Simulation summary

Within DFT-r2SCAN, YAu₂Bi [Fm-3m, #225] is found to have a Bi 6p orbital occupancy per atom of 3.5 and a centroid of the occupied Bi 6p PDOS (E_F = 0) of -3.73 eV.
Within r2SCAN+rVV10, C₁₀H₁₁N₃O [Cc, #9] is found to have a first-order pressure coefficient of the electronic gap of -151 meV/GPa, a calculated dE_g/d ln V of 1.55 eV, a calculated volume deformation potential of the minimum direct band gap of 1.55 eV and a bulk modulus (K) of 10.3 GPa.